{"compound": "monoclinic ZrNbO3N", "space_group": "P21", "method": "HSE", "cell volume V (12 atoms) [Å³]": 134.4, "volume per atom [Å³]": 11.20}
{"compound": "rhombohedral ThHfZr2N4", "space_group": "R3m", "method": "r²SCAN", "unit cell volume (hexagonal axes, 24 atoms) [Å³]": 313.2, "volume per atom [Å³]": 13.05}
{"compound": "rhombohedral Mg2NiCu3", "space_group": "R-3m", "method": "optB88-vdW", "unit cell volume (hexagonal axes, Z = 3) [Å³]": 251.5}
{"compound": "trigonal bismuth tellurium iodide", "space_group": "P3m1", "method": "r2SCAN-L", "unit cell volume [Å³]": 121.9, "number of atoms in the cell": 3}